At the r2SCANh level, Na4P2S6 in C2/m shows a cell volume V of 544.1 Å³ and a number of formula units Z of 2. At the hybrid DFT (HSE06) level, WMo5N3 in No. 156 shows a cell volume V (9 atoms) of 105.7 Å³ and a volume per atom of 11.74 Å³. According to hybrid DFT (HSE06), SrCo2Ge2 in No. 139 has a cell volume V (10 atoms) of 172.6 Å³. According to GFN1-xTB (tight binding), ordered Si0.5Ge0.5 in No. 25 has a cell volume V (8 atoms) of 185.2 Å³. At the PET-MAD-S 1.6 (machine-learned potential) level, In2Ga2Al3Sb7 in R3m shows a cell volume V (hexagonal axes) of 1297 Å³ and a number of formula units Z of 3. At the DFT (r2SCAN) level, Ag2ZnGa2S5 in Cm shows a cell volume V of 421.2 Å³ and a number of formula units Z of 2. According to PET-OMAD-S (machine-learned potential), ZrPd2Ga in No. 225 has a cell volume V of 258.2 Å³ and a number of formula units Z of 4. According to DFT (r2SCAN), LaGaH in Cmcm has a cell volume V of 231.4 Å³ and a number of atoms in the cell of 12. At the r2SCAN+rVV10 level, MnCu4C2S2 in No. 2 shows a cell volume V of 779.8 Å³ and a number of atoms in the cell of 54. At the DFT-LDA level, Li2Si2O5 in No. 37 shows a cell volume V of 396.0 Å³ and a number of formula units Z of 4. According to vdW-DF2, Cs2O in R-3m (remark: doubtful: it relaxed to a cell whose proportions differ from the given one's by over 8%) has a cell volume V (hexagonal axes, Z = 3) of 322.8 Å³. At the SevenNet-l3i5 (machine-learned potential) level, AuCuGa2Se4 in I-4 shows a cell volume V of 385.7 Å³ and a number of formula units Z of 2. At the DFT (r2SCAN) level, Cu2CdGeTe4 in I-42m shows a cell volume V of 458.5 Å³ and a number of atoms in the cell of 16. According to MS0, TaRu5 in No. 189 has a cell volume V (6 atoms) of 84.30 Å³. At the DFT (r2SCAN) level, ScTaNi2Sn2 in No. 160 shows a cell volume V (hexagonal axes, 18 atoms) of 327.1 Å³. According to DFT (r2SCAN), Sc3Ge2Se3 in I4/mmm has a cell volume V (Z = 2) of 330.6 Å³ and a volume per atom of 20.66 Å³. At the hybrid DFT (HSE06) level, BaRh2O6 in No. 162 shows a cell volume V of 130.9 Å³ and a number of formula units Z of 1. At the PBE+D3(BJ) level, ZnO in No. 194 shows a cell volume V (Z = 2) of 56.94 Å³. According to DFT (PBEsol), rutile-type IrO2 has a cell volume V of 63.05 Å³ and a number of atoms in the cell of 6. According to BEEF-vdW, Sc2TeS in P63/mmc has a cell volume V of 170.4 Å³ and a number of formula units Z of 2. According to DFT (r2SCAN), CrTa2O8 in Pnma has a cell volume V (44 atoms) of 695.6 Å³. At the GFN1-xTB (tight binding) level, GeSi3C3Sn in No. 156 shows a cell volume V of 224.9 Å³ and a number of atoms in the cell of 16. At the DFT (r2SCAN) level, Pr3AsSe2 in No. 71 shows a cell volume V of 332.4 Å³, a number of formula units Z of 2 and a volume per atom of 27.70 Å³. According to DFT (r2SCAN), Mn7CoBi4Sb4 in No. 12 has a cell volume V (Z = 2) of 715.8 Å³ and a volume per atom of 22.37 Å³.